Simulation summary

compound, space group, system, functional, remark, result
Ta14WRu, "Cmmm, No. 65", -, r2SCAN meta-GGA, -, elastic constant C11 321 GPa; elastic constant C12 165 GPa; elastic constant C13 162 GPa; elastic constant C22 311 GPa; elastic constant C23 168 GPa; elastic constant C33 322 GPa
Cs4Cu2Cd5S8, "C2, No. 5", -, r2SCAN meta-GGA, -, volume per atom 28 Å³ per atom
Ti3Fe, "Cmcm, No. 63", -, r2SCAN meta-GGA, -, NN Ti–Fe separation 2.42 Å
ZnMnSn, "P4/nmm, No. 129", with the lattice vectors of MgMnSn, DFT-LDA, -, calculated energy gap 0.0 eV
tetragonal Ti5Si4(001)/tetragonal HgCdTe2(001) [zincblende (100)] junction, -, -, r²SCAN+rVV10, -, minimum interfacial distance 2.66 Å; potential step due to the interface dipole -1.13 eV
MoCoNi4, "C2/m, No. 12", -, r2SCAN meta-GGA, -, main component Vzz of the EFG tensor at Mo 3.52 ×10²¹ V/m²; electric field gradient asymmetry η at the molybdenum nucleus 0.95; abs(CQ) for Mo 1.87 MHz; highest-frequency Mo NQR line 0.499 MHz; main component Vzz of the EFG tensor at Co 2.26 ×10²¹ V/m²; electric field gradient asymmetry η at the cobalt nucleus 0.79
CaNiAlSi2, I-4m2, -, MACE-MPA-0 (machine-learned potential), -, lowest q = 0 optical phonon frequency ν_opt (minus sign if imaginary) 92.85 1/cm
Ga2AlB2As5, "R3m, No. 160", -, PET-OMat-S (machine-learned potential), -, modulus of rigidity (Hill average) 47.77 GPa; VRH Young's modulus 119.0 GPa; elastic tensor component C11 138.4 GPa; elastic tensor component C12 42.36 GPa; elastic tensor component C13 40.93 GPa; elastic tensor component C33 180.1 GPa
MgNi4Al8, "I4/mmm, No. 139", -, r2SCAN meta-GGA, -, E_form -0.5 eV per atom
4H-SiC, P63mc, O on C's site next to S on C's site, HSE06 hybrid DFT, shallow levels aren't counted, most negative thermodynamically stable charge state 0 e
CoNi3Pt2, "P4/mmm, No. 123", -, r2SCAN meta-GGA, -, mass per unit volume 14.01 g cm⁻³; energy above the convex hull of competing phases 56 meV atom⁻¹; cohesive energy per atom 5.06 eV per atom; DOS(EF) 1.03 per eV per atom
La2RuIrGe4, "Amm2, No. 38", iridium-193 Mössbauer spectra, r2SCAN meta-GGA, -, isomer shift (IS) at the Ir site relative to Ir metal 0.46 mm/s
Mn3P4, "C2/m, No. 12", -, r2SCAN meta-GGA, "metallic, and in good metals electrons carry most of the heat", bulk/shear modulus ratio 0.99; longitudinal sound velocity 6.58 km/s; transverse speed of sound 4.31 km/s; Debye-averaged speed of sound 4.72 km/s; θD 589 K; minimal lattice thermal conductivity (k_min) 1.5 W m⁻¹ K⁻¹
GdPtP, "P-6m2, No. 187", "neutral Gd-site vacancy, under gadolinium-rich conditions", r2SCAN meta-GGA, -, energy of formation with atoms fixed at their unrelaxed positions 4.70 eV; ΔM_net -8.1 μB
Ba3Sc2O5Te, "P4/mmm, No. 123", -, r2SCAN meta-GGA, -, B0 81 GPa
RhBiSb, "P21/c, No. 14", (001) slab, r2SCAN meta-GGA, -, surface energy γ 0.9 J m-2
BaMoO3(SeO3), "P21/c, No. 14", "N-for-O substitution, 4e Wyckoff site, (x, y, z) = (0.06, 0.02, 0.23)", r²SCAN with HSE06 band edges, further charges may be stable, "E_ZPL (electron capture, initial charge 0) 2.45 eV; reorganisation energy λ for electron capture by a centre of charge 0 1.08 eV; average phonon energy for electron capture in charge state 0 57 meV; lower bound to the Huang-Rhys S factor for electron capture at a centre in charge state 0 19.0; configuration-coordinate crossing-point barrier for electron capture by the 0 charge state 0.43 eV; free-to-bound emission peak (radiative electron capture, initial q = 0) 1.37 eV"
Mg2ZrZn6, "P6/mmm, No. 191", -, DFT (PBEsol), -, "lowest q = 0 optical phonon frequency ν_opt (minus sign if imaginary) 78.64 1/cm; basal-plane ρe-ph at 300 K 28.32 uOhm cm; ρc (phonon-limited, 300 K) 17.89 uOhm cm; electron-phonon coupling strength λ 0.703; mean free path le of conduction electrons at 300 K 4.698 nm"
C54-TiSi2(311)/Si(111) interface with N substituted for Si, -, 1.3×10¹⁴/cm², r2SCAN meta-GGA, another sort of site lies lower; an idealized interface; this method failed its lab check, "n-type Schottky barrier height 0.24 eV; Schottky barrier height to p-type material, φBp 0.54 eV"
hexagonal BeO(10-10)/tetragonal MnO2(101) stack, -, -, r²SCAN+rVV10 with HSE06 band edges, -, valence band offset (BeO relative to MnO2) -0.57 eV; conduction band offset (BeO relative to MnO2) 7.25 eV
TiNiZn3, "P4/nmm, No. 129", -, r2SCAN meta-GGA, -, bandwidth of hyperbolic dispersion 0.00 eV; chroma in the L*a*b* color space 3; CIELAB lightness 77.6; CIE a* 1; CIELAB b* -2; lowest plasma energy ħω_p over all polarisations 1.75 eV
Cs2Ga2As2O, C2/m, -, r²SCAN+rVV10, -, vibrational Helmholtz energy A_vib at 50 K 29 meV atom⁻¹; vibrational Helmholtz energy A_vib at 100 K 23 meV atom⁻¹; vibrational Helmholtz energy A_vib at 200 K 0.0 meV atom⁻¹; vibrational Helmholtz energy A_vib at 298 K -35 meV atom⁻¹; vibrational Helmholtz energy A_vib at 600 K -183 meV atom⁻¹; vibrational Helmholtz energy A_vib at 1000 K -439 meV atom⁻¹
CeNiRuGe2, "P4/nmm, No. 129", -, r2SCAN meta-GGA, -, E_form -0.7 eV per atom
stannite CuZn2GaSe4, "I-42m, No. 121", "(110) slab, Zn2Se2 termination above CuGaSe2, from the bulk band edges", r2SCAN meta-GGA, -, surface electron affinity χ 4.3 eV
Cmcm Ta3N5(001) on Fd-3m Si(111), -, -, r²SCAN+rVV10 with HSE06 band edges, -, valence band offset (Ta3N5 relative to Si) -1.16 eV; conduction band offset (Ta3N5 relative to Si) -0.04 eV
LiFeSnO4, "Pnma, No. 62", -, r²SCAN+U, -, magnetic moment 0.0 μ_B/atom
β-Si3N4, P63/m, interstitial Pd, r²SCAN with HSE06 band edges, -, (1-/2-) double acceptor level above the valence band 5.13 eV; (1-/2-) double acceptor level below the conduction band 0.63 eV
LiAg5In2Al4Se12, "I-4, No. 82", -, r2SCAN meta-GGA, doubtful, directional harmonic mean hole mass ⟨1/mh*⟩⁻¹ 0.550 mₑ
Zr3Rh2Cu, "Cmmm, No. 65", -, r2SCAN meta-GGA, -, elastic constant C44 44.4 GPa; elastic constant C55 51.0 GPa; elastic constant C66 28.9 GPa
WRuIr2, "Cmcm, No. 63", -, r2SCAN meta-GGA, -, Debye temperature from elastic constants 461.7 K
Sr2NiRhZn6, Fm-3m, -, r2SCAN meta-GGA, -, average Sr Bader charge 1.40 e; average Ni Bader charge -0.75 e; average Rh Bader charge -1.15 e; average Zn Bader charge -0.15 e
Ba4TeSe3, Pmmm, -, r²SCAN+rVV10, -, electron m* (∥ b) 0.40 mₑ; me* along a 0.43 mₑ; electron effective mass me* along the c direction 0.43 mₑ